First-principles data

GaHfRh2 (No. 139) / r²SCAN / E_f -0.98 eV atom⁻¹